* ordered GaS0.25Se0.75 (space group Cm): PBE+D3(BJ) volume of the conventional unit cell (32 atoms) 758.5 Å³, volume per atom 23.70 Å³
* Pb3CrO4F (space group I4/mcm): PBE+U unit cell volume (Z = 4) 572.0 Å³, volume per atom 15.89 Å³
* Y2AgO4 (space group I4/mmm): PET-OMAD-S (machine-learned potential) unit cell volume 182.5 Å³, number of atoms in the cell 14
* In2Ga2Al3Sb7 (space group R3m): WC unit-cell volume (hexagonal axes) 1283 Å³, number of formula units Z 3